Calculated properties

According to HSE06+D3, B2O3 (boron oxide) (space group P212121) has a unit cell volume (20 atoms) of 229.2 Å³.
At the r²SCAN+U level, β-NiO4U shows a unit cell volume of 290.2 Å³ and a number of formula units Z of 4.